Calculated properties

compound & method & remark & result \\
\hline
Au(111) [Fm-3m] deposited on V$_3$B$_4$(001) [Immm] & r2SCAN+rVV10 & - & interface separation energy 3.49 J m-2; shortest nearest-neighbour distance across the interface 2.57 Å; contact potential difference (CPD) 1.13 eV \\
Au(100) [Fm-3m] deposited on SnSe(010) [Cmcm] & r2SCAN+rVV10 & this method failed a lab check: work of separation & interface separation energy 1.24 J m-2 \\
Pd(111) [Fm-3m] deposited on AlInN$_2$(010) [Pmc2$_1$] [wurtzite (10-10)], fit 2 & r2SCAN+rVV10 & this method failed a lab check: work of separation & interface separation energy 2.70 J m-2 \\
ZrGeO$_4$(001) [I4$_1$/a] deposited on SiC$_2$N$_4$(100) [Pn-3m] & r2SCAN+rVV10 & - & interface separation energy 1.05 J m-2; shortest nearest-neighbour distance across the interface 1.69 Å; interfacial dipole shift -1.36 eV \\